Formula & Space group & Functional & Remark & Result \\
\hline
CsK$_2$TcO$_4$ & I$\bar{4}$2m, tetragonal & r2SCAN meta-GGA & - & n-type DOS effective mass 1.9 mₑ; effective conduction band density of states (300 K) 6.4e+19 per cm³; separation between the lowest conduction band and the next one of the same spin 0.21 eV; effective hole mass 32 mₑ; effective hole mass for density of states calculations 16 mₑ; VB effective density of states at 300 K 1.6e+21 per cm³ \\
tungsten trioxide (WO$_3$) & P6$_3$cm, hexagonal & r2SCAN meta-GGA & signs depend on the cell's orientation & SHG coefficient d$_{33}$ -28.0 pm/V; SHG coefficient d$_{31}$ -1.96 pm/V \\
Ni$_7$P$_4$ & P$\bar{6}$m2, hexagonal & r2SCAN meta-GGA & - & volume 11 Å3/atom \\
ZrCoPdZn & F-43m & r2SCAN meta-GGA & - & occupation n_3d per Zn atom 10; occupied Zn 3d band centre relative to E$_F$ -7.09 eV \\